DFT results

At the r2SCAN+rVV10 level, monoclinic ClFIRb [P2<sub>1</sub>/m, monoclinic] shows a total magnetization of 0.00 μB per formula unit.
According to DFT-r2SCAN, monoclinic yttrium mercury telluride Y<sub>2</sub>HgTe<sub>4</sub> [Pm, monoclinic] has a total magnetization of 0.00 μB per formula unit.
At the DFT-r2SCAN level, tetragonal intermetallic Ti<sub>4</sub>MoAl<sub>5</sub> [P4/m, tetragonal] shows a total magnetization of 0.00 μB per formula unit.
At the optB88-vdW+SOC level, TaMnRu2 [P4/mmm] (remark: other calculations of this phase find no net moment) shows a total magnetization of 3.86 μB per formula unit.
According to DFT (LDA), FeB [Pnma] has a total magnetization of 1.10 μB per formula unit.
At the optB86b-vdW level, tetragonal calcium cobalt nickel phosphide CaCoNiP<sub>2</sub> [I-4m2, tetragonal] (remark: other calculations of this phase find no net moment) shows a total magnetization of 0.69 μB per formula unit.
According to HISS, orthorhombic strontium copper oxide SrCuO<sub>2</sub> [Cmcm, orthorhombic] (remark: other calculations of this phase find no net moment) has a total magnetization of 1.0 μB per formula unit.
At the r2SCAN+U level, orthorhombic Br<sub>2</sub>Cl<sub>2</sub>CrRb<sub>2</sub> [Cmce, orthorhombic] (remark: the magnetic order is undecided) shows a total magnetization of 4.00 μB per formula unit.
At the r2SCAN+rVV10 level, rhombohedral MnSi<sub>2</sub>Te<sub>4</sub> [R-3m, rhombohedral] shows a total magnetization of 0.00 μB per formula unit.
According to DFT-r2SCAN, HfZn3 [Fm-3m] has a total magnetization of 0.00 μB per formula unit.
At the DFT-PBE level, Dy2IrNi [Fm-3m] (remark: another spin order may be lower) shows a total magnetization of 9.68 μB per formula unit.
According to DFT-r2SCAN, tetragonal Ag<sub>2</sub>AlBO<sub>4</sub> [I-4, tetragonal] has a total magnetization of 0.00 μB per formula unit.